DFT (r2SCAN) gives La2Ga2Sn3 (No. 12) a degree of cancellation of the positive thermal expansivity contribution by negative-γ phonon modes at room temperature (r2SCAN meta-GGA) of 1 % and a mean linear thermal expansion coefficient at room temperature within the full quasi-harmonic approximation (r2SCAN) of 15.8 ppm/°C. DFT (r2SCAN) gives MgGeP2 (I-42d) a degree of cancellation of the positive thermal expansivity contribution by negative-γ phonon modes at room temperature (r2SCAN meta-GGA) of 23 %, a mean linear thermal expansion coefficient at room temperature within the full quasi-harmonic approximation (r2SCAN) of 4.8 ppm/°C, a maximum coefficient of linear thermal expansion in any direction at room temperature (r2SCAN) of 6.9 ppm/°C, a min. directional CLTE (r2SCAN, 300 K) of 0.3 ppm/°C and a thermal expansion coefficient along the axis of lowest expansion at room temperature calculated with r2SCAN of 0.3 ppm/°C. DFT (r2SCAN) gives fcc Sm a degree of cancellation of the positive thermal expansivity contribution by negative-γ phonon modes at room temperature (r2SCAN meta-GGA) of 8 % and a mean linear thermal expansion coefficient at room temperature within the full quasi-harmonic approximation (r2SCAN) of 8.0 ppm/°C. In experiments on Sm (α, R-3m), the linear thermal expansion coefficient is 12.7 10⁻⁶/K (297 K, polycrystalline average). DFT (r2SCAN) predicts that FeAlN2 (No. 115) has a degree of cancellation of the positive thermal expansivity contribution by negative-γ phonon modes at room temperature (r2SCAN meta-GGA) of 15 % and a mean linear thermal expansion coefficient at room temperature within the full quasi-harmonic approximation (r2SCAN) of 2.8 ppm/°C.